Simulation summary

formula & space group & method & result \\
\hline
AgBiNiTe$_{3}$ & Pnma, No. 62 & r2SCAN+rVV10 & cell volume 620.9 Å³; number of formula units Z 4; volume per atom 25.87 Å³ \\
LuZr2N3 & Immm & r2SCAN meta-GGA & cell volume V (12 atoms) 148.3 Å³; volume per atom 12.36 Å³ \\
Ba$_{3}$SrAu$_{2}$O$_{4}$I$_{2}$ & Cm, No. 8 & GGA-PBEsol & cell volume 643.8 Å³; number of formula units Z 2 \\
Gd(SO$_{4}$)Cl & P2$_{1}$/c, No. 14 & r2SCAN meta-GGA & cell volume (28 atoms) 409.9 Å³ \\
LaPdGa$_{6}$ & P4/mmm, No. 123 & r2SCAN meta-GGA & unit cell volume 151.9 Å³; number of atoms in the cell 8 \\
W2TiMoSe8 & Pmm2 & PBE+D3(BJ) & conventional cell volume 240.4 Å³; number of formula units Z 1 \\
Ge$_{2}$Bi$_{2}$Te$_{5}$ & R3m, No. 160 & DFT-LDA & cell volume V (hexagonal axes) 817.1 Å³; number of formula units Z 3 \\
Hf$_{2}$WAu & Cmmm, No. 65 & GGA-PBEsol & volume of the conventional unit cell (8 atoms) 147.1 Å³; volume per atom 18.39 Å³ \\
LiZn$_{3}$Se$_{4}$ & I$\bar{4}$2m, No. 121 & r2SCAN+rVV10 & cell volume (Z = 2) 357.3 Å³ \\
ScHfPdCu & F-43m & r2SCAN meta-GGA & conventional cell volume (Z = 4) 279.7 Å³ \\
CsMg2Au4 & P4/mmm & GGA-PBEsol & cell volume V 167.3 Å³; number of formula units Z 1; volume per atom 23.90 Å³ \\
GaBAs$_{2}$ & P3m1, No. 156 & GGA-PBEsol & cell volume (4 atoms) 71.68 Å³ \\
In4Sb3As & P3m1 & DFT-LDA & unit cell volume 253.8 Å³; number of atoms in the cell 8; volume per atom 31.72 Å³ \\
ZnLi$_{3}$ & I4/mmm, No. 139 & DFT-LDA & conventional cell volume 120.4 Å³; number of formula units Z 2 \\
wurtzite CuI & - & PBE+D3(BJ) & unit-cell volume (4 atoms) 108.1 Å³ \\
ErNiAs & P6$_{3}$/mmc, No. 194 & r2SCAN meta-GGA & unit cell volume (12 atoms) 210.5 Å³ \\
TaSnS2Se2 & C2/m & DFT-LDA & cell volume V 269.0 Å³; number of atoms in the cell 12; volume per atom 22.42 Å³ \\
InVO4 & Cmcm & DFT-LDA & unit cell volume 315.5 Å³; number of atoms in the cell 24; volume per atom 13.15 Å³ \\
MnFeCo & Cmcm, No. 63 & r2SCAN meta-GGA & cell volume (Z = 4) 146.8 Å³; volume per atom 12.23 Å³ \\
Pb$_{3}$SSe$_{2}$ & P$\bar{3}$m1, No. 164 & GGA-PBE & cell volume V (6 atoms) 173.9 Å³ \\
A-type Sc$_{2}$O$_{3}$ & - & r2SCAN meta-GGA & cell volume (Z = 1) 55.41 Å³ \\
SiSe & Cmc2$_{1}$, No. 36 & r2SCAN+rVV10 & unit-cell volume 195.2 Å³; number of formula units Z 4 \\
Sn$_{2}$C & Imma, No. 74 & DFT-LDA & cell volume (12 atoms) 237.0 Å³ \\
Zr$_{2}$NiSb & Amm2, No. 38 & DFT-LDA & unit cell volume 151.0 Å³; number of formula units Z 2 \\